DFT results

C<sub>8</sub>H<sub>12</sub>P<sub>4</sub> [P-1] / rVV10 / electron effective mass m*: 1.68 mₑ
SrZr(AsO<sub>4</sub>)<sub>2</sub> [C2/m] / r2SCAN shifted to the HSE06 gap / refractive index at 589 nm for light polarized along b: 1.74 / index of refraction at 14° to the a-axis for a wavelength of 589 nm: 1.76 / refractive index (589 nm, 16° from c): 1.79
Ca<sub>4</sub>As<sub>2</sub>O(001) [I4/mmm]/CuI(110) [F-43m] interface / r2SCAN+rVV10 with HSE06 band edges / valence band step from CuI to Ca<sub>4</sub>As<sub>2</sub>O: 0.339 eV / conduction band step from CuI to Ca<sub>4</sub>As<sub>2</sub>O: -0.358 eV
C<sub>13</sub>H<sub>16</sub>I<sub>2</sub>N<sub>4</sub>O [P-1] / r2SCAN+rVV10 / average partial charge on carbon by Bader partitioning: 0.42 e / average partial charge on hydrogen by Bader partitioning: 0.16 e / average partial charge on oxygen by Bader partitioning: -1.24 e / average partial charge on nitrogen by Bader partitioning: -1.34 e / average partial charge on iodine by Bader partitioning: -0.69 e
Cd<sub>2</sub>P<sub>3</sub>Cl [C2/c], for T = 600 K / DFT-r2SCAN / lattice thermal conductivity κ<sub>L</sub>: 0.93 W/(m K) / isotopically pure κ<sub>ph</sub>: 0.93 W/(m K) / κ<sub>L</sub> at 100 nm grain size: 0.75 W/(m K) / phonon thermal diffusivity: 0.52 mm²/s / volumetric specific heat at constant volume: 1.78 MJ/(m³ K) / anharmonic phonon linewidth as a percentage of phonon frequency (weighted by heat capacity): 7.9
Ca<sub>2</sub>AlSn<sub>3</sub>Ge<sub>4</sub> [Cm] / DFT-PBEsol / E<sub>form</sub>: -0.26 eV/atom
Rb<sub>3</sub>NaPbO<sub>4</sub> [P2<sub>1</sub>/c] / DFT-r2SCAN / average volume of rubidium atoms by Bader partitioning: 27.1 Å3 / average volume of sodium atoms by Bader partitioning: 9.1 Å3 / average volume of lead atoms by Bader partitioning: 18.9 Å3 / average volume of oxygen atoms by Bader partitioning: 19.9 Å3
BaSc2P2 [P-3m1] / r2SCAN+rVV10 / mean atomic volume: 25.7 Å³ per atom
Ti<sub>2</sub>NbIr [Ama2] / DFT-PBEsol / intrinsic resistivity at 300 K: 59.3 μΩ·cm
HfTiMnIn [P4mm] / r2SCAN + spin-orbit coupling / orbital magnetic moment of titanium with spins along c: -0.009 μ_B
Bi2MoO6 [P42/mnm] / DFT-HSE06 / calculated minimum direct band gap: 1.80 eV / calculated E<sub>g</sub> (with SOC): 1.41 eV / calculated min. direct gap (incl. SOC): 1.59 eV [expt.: Bi2MoO6 (Pca21): optical gap = 2.72 eV (direct transition assumed, diffuse reflectance Tauc plot)]
Sc<sub>2</sub>SnP [R-3m] / DFT-HSE06 / mean atomic volume: 21.5 Å³ per atom
CaIn<sub>2</sub>S<sub>4</sub> (calcium indium sulfide) [Cccm], Pm<sub>Ca</sub>, Δμ at the growth limit of lowest defect ΔH<sub>f</sub> / r2SCAN with HSE06 band edges (remark: further charges may be stable) / formation energy at the VBM for charge state +1: -1.81 eV / formation energy at the VBM for charge state -1: 3.97 eV
Ba<sub>2</sub>Sn(AsO<sub>4</sub>)<sub>2</sub> [R-3m] / DFT-r2SCAN / calculated band gap E<sub>g</sub>: 3.77 eV
YCo<sub>2</sub>In [Pmma] / DFT-r2SCAN / axial strain ε<sub>a</sub> (%) at a volume strain of 1%: 0.36 / percentage b-axis strain at 1% volumetric strain: 0.23 / percent change in lattice parameter c per 1% change in volume: 0.41
Ge2ON2 [Cmc21], Sb on Ge's site / r2SCAN with HSE06 band edges / no. of unpaired electrons for defect charge +1: 0.00 / no. of unpaired electrons for defect charge 0: 1 / no. of unpaired electrons for defect charge -1: 0.00
CaSn<sub>2</sub> [Cmmm] / DFT-r2SCAN / unscreened plasma energy of the conduction electrons: 5.65 eV / smallest principal value of unscreened ħω_p: 4.63 eV / energy of the lowest plasmon mode: 12.91 eV / plasmonic quality factor −ε<sub>1</sub>/ε<sub>2</sub> at 633 nm: 0.96 / solar absorptance at zero transmittance: 25 % / visible light transmittance of a 10 nm film: 22 %
La<sub>2</sub>PdSi<sub>3</sub> [Fmmm] / DFT-r2SCAN / La 5d contribution to N(E<sub>F</sub>) in states per eV per La atom: 1.10 / La 4f contribution to N(E<sub>F</sub>) in states per eV per La atom: 0.086 / Pd 4d contribution to N(E<sub>F</sub>) in states per eV per Pd atom: 0.23 / Si 3p contribution to N(E<sub>F</sub>) in states per eV per Si atom: 0.28
CoSnO<sub>3</sub> (cobalt metastannate) [R-3] / r2SCAN+U / rms vibrational amplitude of cobalt in the c direction at 298 K: 0.077 Å / √⟨u_⊥c²⟩ of Co at 298 K: 0.068 Å / rms vibrational amplitude of tin in the c direction at 298 K: 0.066 Å / √⟨u_⊥c²⟩ of Sn at 298 K: 0.057 Å / rms vibrational amplitude of oxygen in the c direction at 298 K: 0.079 Å / √⟨u_⊥c²⟩ of O at 298 K: 0.072 Å
Sr<sub>2</sub>CoMnO<sub>6</sub> [I4/mmm] / r2SCAN+U / net magnetization: 0.71 μB per atom
LiAuF<sub>5</sub> [P-1] / DFT-r2SCAN / nearest-neighbour Li–F distance: 1.84 Å / nearest-neighbour Au–F distance: 1.91 Å
SrTe (strontium telluride) [P6<sub>3</sub>/mmc], at 4.5 GPa / DFT-HSE06 / minimum optical phonon frequency ω<sub>min</sub> at the Γ point (imaginary modes negative): 93.32 cm⁻¹
ScNi2Zn4 [I4/mmm] / DFT-r2SCAN / Drude plasma energy ħΩ_p: 4.34 eV / RMS Fermi velocity: 4.74 ×10⁵ m/s / ρλ: 13.3 ×10⁻¹⁶ Ω m² / lowest plasma frequency ω<sub>p</sub>: 3.70 eV / largest intraband plasma frequency: 4.63 eV / figure of merit ρλ along the optimal transport axis: 12.1 ×10⁻¹⁶ Ω m²
Mg2C3 [C2/m] / CAM-B3LYP / mean atomic volume: 10.8 Å³ per atom